Computed values

r²SCAN run on orthorhombic SnPd2Mg2 (space group Immm, orthorhombic) finished: cell volume V (Z = 2) = 186.9 Å³
PET-OMat-S (machine-learned potential) run on RbCoS2 (space group R-3m) finished: unit cell volume (hexagonal axes, 12 atoms) = 236.6 Å³
HSE run on rhombohedral BaTiO3 (space group R3m) finished: unit cell volume (hexagonal axes, Z = 3) = 194.1 Å³
GGA-PBEsol run on hcp Y (space group P63/mmc) finished: volume of the conventional unit cell = 62.54 Å³, number of atoms in the cell = 2
r²SCAN run on cubic SnRu3C (space group Pm-3m, cubic) finished: cell volume (5 atoms) = 67.25 Å³
vdW-DF2 run on triclinic C4H12I6O4Ta2 (space group P-1, triclinic) finished: unit cell volume (28 atoms) = 523.8 Å³, volume per atom = 18.71 Å³
CHGNet 0.3.0 (machine-learned potential) run on B1 hafnium nitride finished: unit cell volume (8 atoms) = 93.10 Å³
GGA-PBEsol run on monoclinic NbTaC2 (space group C2/m, monoclinic) finished: volume of the unit cell (16 atoms) = 206.5 Å³
r²SCAN+U run on CsFeMo2O8 (space group C2/m) finished: unit cell volume = 454.3 Å³, number of atoms in the cell = 24
DFT-LDA run on monoclinic Ir2P2TeS (space group P21, monoclinic) finished: conventional cell volume = 198.8 Å³, number of atoms in the cell = 12, volume per atom = 16.56 Å³
SevenNet-l3i5 (machine-learned potential) run on tetragonal zirconium diselenide (space group P42/nmc, tetragonal) finished: volume of the unit cell (6 atoms) = 146.5 Å³
r²SCAN run on trigonal BeCaO2 (space group P3121, trigonal) finished: unit-cell volume (12 atoms) = 125.8 Å³
TM run on tetragonal AlPd2LaMg (space group I-4m2, tetragonal) finished: conventional cell volume (Z = 2) = 202.1 Å³
MACE-MPA-0 (machine-learned potential) run on Zr2TaC3 (space group P-3m1) finished: cell volume V = 74.50 Å³, number of formula units Z = 1
r²SCAN+rVV10 run on tetragonal NbHf4Te4 (space group I4/m, tetragonal) finished: volume of the conventional unit cell = 423.9 Å³, number of formula units Z = 2, volume per atom = 23.55 Å³
PET-MAD-S 1.6 (machine-learned potential) run on rhombohedral YLiPo2 (space group R-3m, rhombohedral) finished: conventional cell volume (hexagonal axes) = 367.4 Å³, number of formula units Z = 3
PET-OMat-S (machine-learned potential) run on cubic CoSrBa2Se6 (space group Fm-3m, cubic) finished: cell volume = 1158 Å³, number of formula units Z = 4
PET-OMat-S (machine-learned potential) run on tetragonal spinel V2ZnO4 finished: volume of the conventional unit cell (28 atoms) = 314.9 Å³
HSE run on β-MnS (space group F-43m) finished: unit cell volume (8 atoms) = 177.1 Å³, volume per atom = 22.14 Å³
PET-OMAD-S (machine-learned potential) run on Sb2WO6 (space group C2/m) finished: conventional cell volume (36 atoms) = 493.0 Å³
GGA-PBEsol run on InAlN2 (space group Cm) finished: unit cell volume = 306.5 Å³, number of formula units Z = 6
MACE-MPA-0 (machine-learned potential) run on rhombohedral CrMo2N3 (space group R32, rhombohedral) finished: volume of the conventional unit cell (hexagonal axes) = 339.1 Å³, number of formula units Z = 6
r²SCAN run on Cd3GeS3Te (space group Amm2) finished: unit cell volume (16 atoms) = 421.8 Å³, volume per atom = 26.36 Å³
PBE+D3(BJ) run on monoclinic GeSiAs2Cl2 (space group C2, monoclinic) finished: unit cell volume = 352.1 Å³, number of formula units Z = 2, volume per atom = 29.34 Å³